| Crystal | Symmetry | Functional | E above hull [meV atom⁻¹] | Atomisation energy per atom [eV atom⁻¹] | DOS at E_F [per eV per atom] | Bare linear specific-heat coefficient γ_b [mJ/(mol K²)] | ρ_calc [g/cm³] |
|---|---|---|---|---|---|---|---|
| Y3SiN | Cmcm, orthorhombic | r2SCAN | 81 | 5.48 | 0.52 | 6.10 | 4.91 |
| Y-Ni-Ga compound YNi2Ga2 | I4/mmm, tetragonal | r2SCAN | 66 | 4.38 | 0.61 | 7.20 | 7.17 |